r2SCAN meta-GGA predicts that PdH [Fm-3m, no. 225] has an interband contribution to ε2 at 3 eV of 7.0 and an interband contribution to ε2 at 5 eV of 3.0.
r2SCAN meta-GGA predicts that CaAg3 [P63/mmc, no. 194] has an interband contribution to ε2 at 3 eV of 1.3 and an interband contribution to ε2 at 5 eV of 5.2.
r2SCAN meta-GGA gives Ag3Zn4 [I4/mmm, no. 139] an interband contribution to ε2 at 3 eV of 11 and an interband contribution to ε2 at 5 eV of 2.7.
r2SCAN meta-GGA predicts that V2Rh3Zn [P4/mmm, no. 123] has an interband contribution to ε2 at 3 eV of 20 and an interband contribution to ε2 at 5 eV of 8.2.